Simulation summary

## Cd4TeSe3 [#215], (110) surface, Cd2TeSe termination above Cd2Se2, from the bulk band edges
HSE06 results
E_vac − E_CBM: 4.74 eV

## Ca8Mg2Rh [#12]
r2SCAN results
principal component of the electric field gradient at the magnesium site: -0.49 ×10²¹ V/m²
η_Q(Mg): 0.31
magnitude of C_Q(Mg): 2.38 MHz
max. NQR freq. (Mg): 0.701 MHz
principal component of the electric field gradient at the rhodium site: -9.03 ×10²¹ V/m²
η_Q(Rh): 0.11

## Sn2Si3C4Ge [Imm2], (010) surface, 5.1 Å film
r2SCAN results
average nearest-neighbor distance: 1.986 Å
distance between the top and bottom atomic planes of the slab: 6.052 Å
shortest nearest-neighbor distance: 1.800 Å

## beta-Si3N4 [P63/m], Ge on Si's site next to O on N's site
PBE0 results
remark: the host may rearrange around Ge_Si–O_N(-3); some electrons of Ge_Si–O_N(-3) may be the host's own
transition level (-/3-) above E_v: 6.03 eV